Computed values

Calculations on alpha-Ti4Bi2O11 with r²SCAN+U+rVV10 yield a magnetic moment per formula unit of 0.00 μB.
With r2SCAN, we obtain for PtCo2W in Fm-3m a magnetic moment of 0.00 μB per formula unit.
Calculations on Ga3Se4 in R-3m with r²SCAN+rVV10 yield a net magnetisation of 0.00 μB per formula unit.
With r2SCAN, we obtain for NiMg2Sc in Cmcm a total spin moment of 0.00 μB per formula unit.
With r²SCAN+rVV10, we obtain for MoMn2 in Fmmm (remark: doubtful; another spin order may be lower) a magnetic moment of 4.90 μB/formula unit.
With r2SCAN, we obtain for Ag2Na in Fd-3m a magnetic moment of 0.00 μB/formula unit.
With r2SCAN, we obtain for TaK2Br6 in I4/mmm a total magnetization per formula unit of 0.00 μB.
Calculations on Pt3TaMg2 in P4/mmm with r2SCAN yield a magnetic moment per formula unit of 0.00 μB.